First-principles data

With r²SCAN+U, we obtain for LiNi(SO$_4$)$_2$ (P1) a formation enthalpy of -1.5 eV per atom.
With r²SCAN, we obtain for Fe$_2$CoAl (P4mm) a formation enthalpy of -0.2 eV per atom.
Calculations on Te$_2$Se (P6$_3$mc) with r²SCAN+rVV10 yield a formation enthalpy of 0.0 eV per atom.
With r²SCAN, we obtain for sodium lanthanum oxide (I4$_1$/amd) a formation enthalpy of -2.9 eV per atom.
With r²SCAN+D3(BJ)-ATM, we obtain for C12H16CdN2O8 (C2/m) a formation enthalpy of -0.6 eV per atom.
Calculations on LaCaPO (R$\bar{3}$m) with PBEsol yield a formation enthalpy of -2.1 eV per atom.
Calculations on CuGaTeS (I2$_1$2$_1$2$_1$) with HSEsol yield a formation enthalpy of -0.5 eV per atom.
With r²SCAN, we obtain for TaW$_2$ (Fd$\bar{3}$m) a formation enthalpy of 0.1 eV per atom.
Calculations on Mg$_2$BeO$_3$ (Cc) with r²SCAN+D3(BJ)-ATM yield a formation enthalpy of -2.8 eV per atom.
With r²SCAN+D3(BJ), we obtain for Sr4Zn2SbAsBi2 (Cm) (remark: doubtful: it includes the strain energy of another functional's geometry) a formation enthalpy of -1.0 eV per atom.
With r²SCAN, we obtain for MgSn3Sb3As (Pm-3m) a formation enthalpy of 0.0 eV per atom.
With r²SCAN, we obtain for Sr$_5$ZnIn$_4$ (P4/mmm) a formation enthalpy of -0.5 eV per atom.
With r²SCAN, we obtain for NaEu(SO4)2 (P21/m) a formation enthalpy of -2.1 eV per atom.
With r²SCAN, we obtain for MgZrAu (P$\bar{6}$2m) a formation enthalpy of -0.5 eV per atom.
Calculations on La$_3$Co$_2$Ga$_2$ (Immm) with r²SCAN yield a formation enthalpy of -0.3 eV per atom.
With r²SCAN, we obtain for Y$_3$SiS$_2$ (P$\bar{3}$m1) a formation enthalpy of -1.8 eV per atom.
With r²SCAN, we obtain for NbVRh$_2$ (P4/mmm) a formation enthalpy of -0.4 eV per atom.
Calculations on CuHg$_2$InS$_4$ (Cm) with LDA (remark: doubtful: it includes the strain energy of another functional's geometry) yield a formation enthalpy of -0.4 eV per atom.
With RPA@r²SCAN, we obtain for ScPt$_2$Au (P4/mmm) a formation enthalpy of -0.9 eV per atom.
With r²SCAN, we obtain for SnGe2Si2 (R3m) a formation enthalpy of 0.1 eV per atom.
With r²SCAN, we obtain for Hf$_3$ZrSi$_4$ (Pm) a formation enthalpy of -0.9 eV per atom.
Calculations on Cd$_3$Zn$_3$S$_4$Se$_2$ (P3m1) with MACE-MPA-0 (machine-learned potential) yield a formation enthalpy of -0.7 eV per atom.
Calculations on La$_4$NiZn (P2$_1$/m) with r²SCAN yield a formation enthalpy of -0.2 eV per atom.
With PBEsol, we obtain for Cs2AcLaS4 (P2/m) a formation enthalpy of -1.9 eV per atom.
In experiments on CuAl (C2/m), the formation enthalpy is -9.8 kcal/mol, or -0.212 eV/atom (298 K). With r²SCAN, we obtain for CuAl (Cm) a formation enthalpy of -0.1 eV per atom.
Calculations on Cd$_2$Zn$_5$Se$_7$ (R3m) with r²SCAN yield a formation enthalpy of -0.8 eV per atom.
With r²SCAN, we obtain for W$_2$Mo$_5$ (C2/m) a formation enthalpy of 0.0 eV per atom.
In the lab, FeCr2O4 (Fd-3m) shows a formation enthalpy of -1446 kJ/mol (298 K). With HSE06+D3, we obtain for chromite (FeCr$_2$O$_4$) (remark: D3 may have made this false) a formation enthalpy of -2.2 eV per atom.
With r²SCAN+rVV10, we obtain for RbPdAsS$_4$ (I4/mcm) a formation enthalpy of -0.6 eV per atom.
Calculations on TaPt$_2$Se$_3$Te$_3$ (P3m1) with MACE-MPA-0 (machine-learned potential) (remark: doubtful: it includes the strain energy of another functional's geometry) yield a formation enthalpy of -0.4 eV per atom.
With r²SCAN, we obtain for Hf$_5$Ru$_6$In (Immm) a formation enthalpy of -0.8 eV per atom.
With r²SCAN, we obtain for Ge$_2$TeS (P2$_1$/m) a formation enthalpy of -0.1 eV per atom.